{"formula": "monoclinic Na2(SH)Br", "sg": "P2_1/m, no. 11", "xc": "DFT-r2SCAN", "atomic volume [Å³ per atom]": 20.8}